DFT results

Q: What does DFT-r2SCAN give for Ti<sub>2</sub>NbCu<sub>2</sub>Zn<sub>5</sub> in P4/mbm?
A: The bulk resistivity times mean free path along the axis where the product is largest is 28.0 ×10⁻¹⁶ Ω m².

Task: estimate the DFT-r2SCAN result for Pd<sub>3</sub>Sn<sub>2</sub> in Ibam.
Answer: bulk resistivity times mean free path along the axis where the product is largest 17.1 ×10⁻¹⁶ Ω m²

Q: What does DFT-r2SCAN give for Y<sub>3</sub>Fe<sub>2</sub>Ru<sub>4</sub> in P-1?
A: The bulk resistivity times mean free path along the axis where the product is largest is 25.7 ×10⁻¹⁶ Ω m² and the degree of spin polarization of the current is -14 %.

Q: What does DFT-r2SCAN give for Ca8RhIn2 in C2/m?
A: The bulk resistivity times mean free path along the axis where the product is largest is 42.6 ×10⁻¹⁶ Ω m².

Q: What does DFT-r2SCAN give for Sc<sub>8</sub>Mo in I4/mmm?
A: The bulk resistivity times mean free path along the axis where the product is largest is 36.3 ×10⁻¹⁶ Ω m².

Q: What does DFT-r2SCAN give for YWC<sub>2</sub> in Pnma?
A: The bulk resistivity times mean free path along the axis where the product is largest is 34.1 ×10⁻¹⁶ Ω m².

Task: estimate the DFT-r2SCAN result for Sc<sub>3</sub>Pt<sub>3</sub>CuGe<sub>2</sub> in P-62m.
Answer: bulk resistivity times mean free path along the axis where the product is largest 33.7 ×10⁻¹⁶ Ω m²

Q: What does DFT-r2SCAN give for Zr<sub>2</sub>NiRh in Amm2?
A: The bulk resistivity times mean free path along the axis where the product is largest is 15.0 ×10⁻¹⁶ Ω m².

Task: estimate the r2SCAN+rVV10 result for Sr<sub>4</sub>ZnGa in P4/mmm.
Answer: bulk resistivity times mean free path along the axis where the product is largest 51.3 ×10⁻¹⁶ Ω m² and degree of spin polarization of the current 3 %

Task: estimate the DFT-r2SCAN result for Ce2Ir4GeSi3 in P-4m2.
Answer: bulk resistivity times mean free path along the axis where the product is largest 139 ×10⁻¹⁶ Ω m²

Task: estimate the DFT-r2SCAN result for Zr3NiPt2ZnGa2 in Amm2.
Answer: bulk resistivity times mean free path along the axis where the product is largest 85.5 ×10⁻¹⁶ Ω m²

Task: estimate the DFT-r2SCAN result for CeMg in P4/mmm.
Answer: bulk resistivity times mean free path along the axis where the product is largest 20.1 ×10⁻¹⁶ Ω m²

Task: estimate the DFT-r2SCAN result for Y2ScCu3 in P4/mmm.
Answer: bulk resistivity times mean free path along the axis where the product is largest 15.4 ×10⁻¹⁶ Ω m²

Q: What does r2SCAN+rVV10 give for Co<sub>5</sub>PdTe<sub>12</sub> in C2/m?
A: The bulk resistivity times mean free path along the axis where the product is largest is 96.1 ×10⁻¹⁶ Ω m².

Q: What does r2SCAN+rVV10 give for Cs<sub>4</sub>AgSb<sub>2</sub>Cl<sub>12</sub> in R-3m?
A: The bulk resistivity times mean free path along the axis where the product is largest is 300 ×10⁻¹⁶ Ω m².

Task: estimate the DFT-r2SCAN result for Y<sub>3</sub>IrPdAgIn<sub>3</sub> in P-6.
Answer: bulk resistivity times mean free path along the axis where the product is largest 32.5 ×10⁻¹⁶ Ω m²

Task: estimate the DFT-r2SCAN result for La<sub>3</sub>YCu<sub>2</sub> in Pmc2<sub>1</sub>.
Answer: bulk resistivity times mean free path along the axis where the product is largest 45.7 ×10⁻¹⁶ Ω m²

Task: estimate the r2SCAN+rVV10 result for Ca6PdSb2 in P-62m.
Answer: bulk resistivity times mean free path along the axis where the product is largest 114 ×10⁻¹⁶ Ω m² and degree of spin polarization of the current 2 %

Task: estimate the DFT-r2SCAN result for La3InGa2 in P4/mmm.
Answer: bulk resistivity times mean free path along the axis where the product is largest 49.8 ×10⁻¹⁶ Ω m²

Task: estimate the DFT-r2SCAN result for La<sub>2</sub>PtAuAl<sub>6</sub> in P4mm.
Answer: bulk resistivity times mean free path along the axis where the product is largest 23.1 ×10⁻¹⁶ Ω m²

Task: estimate the DFT-r2SCAN result for Sr<sub>6</sub>RhPd<sub>2</sub> in P2<sub>1</sub>/c.
Answer: bulk resistivity times mean free path along the axis where the product is largest 44.6 ×10⁻¹⁶ Ω m²

Q: What does DFT-r2SCAN give for TiTaB<sub>4</sub> in Immm?
A: The bulk resistivity times mean free path along the axis where the product is largest is 9.35 ×10⁻¹⁶ Ω m².

Q: What does DFT-r2SCAN give for V<sub>2</sub>IrPd<sub>5</sub> in Amm2?
A: The bulk resistivity times mean free path along the axis where the product is largest is 24.5 ×10⁻¹⁶ Ω m².

Q: What does r2SCAN+rVV10 give for Ni<sub>2</sub>VS<sub>3</sub> in P2<sub>1</sub>/m?
A: The bulk resistivity times mean free path along the axis where the product is largest is 114 ×10⁻¹⁶ Ω m² and the degree of spin polarization of the current is 22 %.